We ran r2SCAN meta-GGA on Al$_{6}$Fe (Cmcm, orthorhombic) and found that its imaginary part of the dielectric constant due to interband transitions at 0.5 eV is 68, its imaginary part of the dielectric constant due to interband transitions at 0.75 eV is 37, its imaginary part of the dielectric constant due to interband transitions at 1 eV is 34, its imaginary part of the dielectric constant due to interband transitions at 1.25 eV is 38, its imaginary part of the dielectric constant due to interband transitions at 1.5 eV is 46 and its imaginary part of the dielectric constant due to interband transitions at 2 eV is 39.
We ran r2SCAN meta-GGA on Cu$_{6}$Ca$_{2}$As$_{5}$ (I4/mmm, tetragonal) and found that its imaginary part of the dielectric constant due to interband transitions at 0.5 eV is 22, its imaginary part of the dielectric constant due to interband transitions at 0.75 eV is 15, its imaginary part of the dielectric constant due to interband transitions at 1 eV is 17, its imaginary part of the dielectric constant due to interband transitions at 1.25 eV is 17, its imaginary part of the dielectric constant due to interband transitions at 1.5 eV is 17 and its imaginary part of the dielectric constant due to interband transitions at 2 eV is 16.
When Ga$_{4}$Au$_{2}$Sr$_{3}$ (C2/m, monoclinic) is calculated with r2SCAN meta-GGA, the imaginary part of the dielectric constant due to interband transitions at 3 eV is 3.6 and the imaginary part of the dielectric constant due to interband transitions at 5 eV is 5.1.
When YMgGa (P-62m) is calculated with r2SCAN meta-GGA, the imaginary part of the dielectric constant due to interband transitions at 3 eV is 12 and the imaginary part of the dielectric constant due to interband transitions at 5 eV is 7.5.